Simulation summary

crystal	space group	theory	reflectance at 450 nm [%]	reflectance at 550 nm [%]	reflectance at 633 nm [%]	reflectance at 650 nm [%]
Al2Cu5Ni	Pbam	DFT (r2SCAN)	49	56	67	69